1. Tl2MgPu3O12 (P-1): r2SCAN+U volume 17.3 Å³/atom